DFT results

Formula & Symmetry & Theory & Result \\
\hline
YScCS & R3m, no. 160 & DFT (r2SCAN) & mean Bader basin volume (Y) 13.8 Å³; mean Bader basin volume (Sc) 10.2 Å³; mean Bader basin volume (C) 19.5 Å³; mean Bader basin volume (S) 25.0 Å³ \\
SrAl2SiO6 & C2/c, no. 15 & DFT (r2SCAN) & mean Bader basin volume (Sr) 16.7 Å³; mean Bader basin volume (Al) 3.8 Å³; mean Bader basin volume (Si) 2.7 Å³; mean Bader basin volume (O) 17.3 Å³ \\
Ba6Mn5O16 & Cmce, no. 64 & r²SCAN+U & mean Bader basin volume (Ba) 22.8 Å³; mean Bader basin volume (Mn) 6.6 Å³; mean Bader basin volume (O) 13.0 Å³ \\
ScNi2Ga2 & I4/mmm, no. 139 & DFT (r2SCAN) & mean Bader basin volume (Sc) 11.6 Å³; mean Bader basin volume (Ni) 15.5 Å³; mean Bader basin volume (Ga) 15.8 Å³ \\